{"formula": "Zn₃RuS₈ (zinc ruthenium sulfide)", "sg": "R3̄, No. 148", "xc": "r2SCAN meta-GGA", "computed energy gap [eV]": 0.65}
{"formula": "intermetallic Ta₂Mo₃", "sg": "R3̄m, No. 166", "xc": "BLYP", "electronic DOS in a window of about ±0.2 eV centered on the Fermi energy [states/eV per atom]": 0.528}
{"formula": "intermetallic MgPtGa", "sg": "Pnma, No. 62", "xc": "r²SCAN, for the best-conducting or the mean polarisation", "energy of the first plasmon for the polarisation of highest conductivity or averaged over polarisations [eV]": 17.12}
{"formula": "In3P2N", "sg": "I-4m2", "xc": "DFT (PBEsol)", "formation energy [eV per atom]": -0.03}
{"formula": "alpha-GeTe", "sg": "R3m, No. 160", "case": "biaxial ε∥ = -2%, (0001) plane", "xc": "B3LYP", "computed minimum direct band gap [eV]": 1.651}
{"formula": "K₃Cl₂F₅", "sg": "P3̄m1, No. 164", "xc": "HSE06 hybrid DFT", "computed energy gap [eV]": 5.22}
{"formula": "SnPtS₂Se₂", "sg": "Pm, No. 6", "case": "nanosheet, thickness of 3 layers", "xc": "DFT-LDA", "remark": "doubtful: it includes the strain energy of another functional's geometry", "cleavage energy [J/m^2]": 0.29}
{"formula": "HfMo₂O₈ (hafnium molybdenum oxide)", "sg": "P3̄m1, No. 164", "xc": "r2SCAN meta-GGA", "remark": "without LO-TO splitting", "top zone-centre optical mode [cm⁻¹]": 1024}
{"formula": "Zn2ScNbO6", "sg": "R3", "xc": "r²SCAN, of the electrons alone", "RI": 2.207, "birefringence": 0.052}
{"formula": "Cs2Po", "sg": "P4/nmm", "xc": "r²SCAN+rVV10", "volume per atom [A^3/atom]": 54.9}
{"formula": "CsNa2Bi", "sg": "P63/mmc", "xc": "r²SCAN+rVV10", "formation energy [eV per atom]": -0.45}
{"formula": "Ce₂V₂C₃ (cerium vanadium carbide)", "sg": "C2/m, No. 12", "xc": "r2SCAN meta-GGA", "formation energy [eV per atom]": -0.45}